Simulation summary

[DFT-PBEsol] tetragonal WFe₂Ni (P4/mmm, No. 123), -1.6% biaxial strain in the (001) plane: orbital moment of the most magnetic element = 0.035 μB, energy relative to the unstrained cell = 6.666 meV/atom, mean in-plane stress, positive in tension = -6.332 GPa